We ran DFT-r2SCAN on yttrium aluminum sulfide (Y7AlS5) in Cmcm and found that its ρλ product along the least favorable axis is 40.4 ×10⁻¹⁶ Ω m².
When SnTe (tin(II) telluride) in P63/mmc is calculated with r2SCAN+rVV10, the ρλ product along the least favorable axis is 84.2 ×10⁻¹⁶ Ω m².
We ran DFT-r2SCAN on the Fe-Rh compound Fe5Rh in C2/m and found that its ρλ product along the least favorable axis is 13.6 ×10⁻¹⁶ Ω m² and its spin polarization P of the electric current is 54 %.
We ran DFT-r2SCAN on yttrium cobalt germanide (YCoGe3) in Cmmm and found that its ρλ product along the least favorable axis is 25.1 ×10⁻¹⁶ Ω m².
When C36 Laves phase TaCo2 is calculated with DFT-r2SCAN, the ρλ product along the least favorable axis is 16.6 ×10⁻¹⁶ Ω m² and the spin polarization P of the electric current is 25 %.
When praseodymium nickel antimonide (PrNi2Sb2) in I4/mmm is calculated with DFT-r2SCAN, the ρλ product along the least favorable axis is 18.3 ×10⁻¹⁶ Ω m².
When lanthanum niobium silicide (LaNbSi) in I4/mmm is calculated with DFT-r2SCAN, the ρλ product along the least favorable axis is 60.3 ×10⁻¹⁶ Ω m².
When the Ti-Rh-Al compound TiRhAl in P63/mmc is calculated with DFT-r2SCAN, the ρλ product along the least favorable axis is 26.2 ×10⁻¹⁶ Ω m².